Task: estimate the r2SCAN+rVV10 result for Sn3SbTe2 (I4mm).
Answer: elastic tensor component C11 89.4 GPa, elastic tensor component C12 54.2 GPa, elastic tensor component C13 8.3 GPa, elastic tensor component C33 71.2 GPa, elastic tensor component C44 9.3 GPa and elastic tensor component C66 54.3 GPa

Task: estimate the PBEsol+U result for La5V2O12 (C2).
Answer: elastic tensor component C11 250 GPa, elastic tensor component C12 98.5 GPa, elastic tensor component C13 111 GPa, elastic tensor component C22 186 GPa, elastic tensor component C23 81.3 GPa and elastic tensor component C33 205 GPa